DFT results

When a Se vacancy in Ga4SSe3 [P63mc] (site 2a at 0 0 0.36) is calculated with r²SCAN+rVV10 with HSE06 band edges, the free-to-bound emission linewidth at 300 K (hole capture in charge state -1) is 0.35 eV.
When Si on the vanadium site in wakefieldite (yttrium orthovanadate) is calculated with r²SCAN with HSE06 band edges (remark: further charges may be stable), the 300 K emission peak width (FWHM) for capture of a CBM electron by the 0 charge state is 0.67 eV.
We ran r²SCAN with HSE06 band edges on K on the Ba site in As2BaO6 [C2/c] (remark: further charges may be stable) and found that its 300 K emission peak width (FWHM) for capture of a CBM electron by the 0 charge state is 0.78 eV.
When Ni on the Ga site in BrGaPo [P21/c] is calculated with r²SCAN+rVV10 with HSE06 band edges (remark: further charges may be stable), the 300 K emission peak width (FWHM) for capture of a CBM electron by the 0 charge state is 0.35 eV.
We ran HSE06 on Mn on Sc's site in cubic Sc2O3 [Ia-3] (site 24d at 0.29 0 0.25) and found that its free-to-bound emission linewidth at 300 K (hole capture in charge state -1) is 0.77 eV.
We ran r²SCAN+rVV10 with HSE06 band edges on P on the S site in RbS2Y [R-3m] and found that its 300 K emission peak width (FWHM) for capture of a CBM electron by the 0 charge state is 0.42 eV.
When interstitial Li in HfO2 [Pca21] is calculated with r²SCAN with HSE06 band edges (remark: further charges may be stable), the free-to-bound emission linewidth at 300 K (hole capture in charge state 0) is 0.67 eV.
We ran HSE06 on Co on Cd's site in CdSiP2 [I-42d] and found that its free-to-bound emission linewidth at 300 K (hole capture in charge state -1) is 0.25 eV.
We ran r²SCAN with HSE06 band edges on F on the O site in wolframite indium niobate (site 4g at 0.24 0.12 0.6) (remark: further charges may be stable) and found that its free-to-bound emission linewidth at 300 K (hole capture in charge state 0) is 0.63 eV.
When a Zn vacancy in MgSe2Zn [R3m] is calculated with r²SCAN+rVV10 with HSE06 band edges, the 300 K emission peak width (FWHM) for capture of a CBM electron by the -1 charge state is 0.37 eV.
We ran r²SCAN with HSE06 band edges on an O vacancy in F2Ge2Ho3LiO8 [C2/c] (site 8f at 0.23 0.41 0.67) (remark: further charges may be stable) and found that its free-to-bound emission linewidth at 300 K (hole capture in charge state +1) is 0.87 eV.
When a F vacancy in CuFSSr [P4/nmm] is calculated with r²SCAN with HSE06 band edges, the free-to-bound emission linewidth at 300 K (hole capture in charge state 0) is 0.49 eV.